Sn2SeS3 (space group R-3m) by r²SCAN+rVV10 => calculated E_g^dir (with SOC) 1.05 eV
double perovskite IrNaO6Pr2, (11-3) surface, terminated by O over 2 O, from the bulk band edges by r2SCAN (remark: 4f levels left out) => CBM depth below vacuum 4.15 eV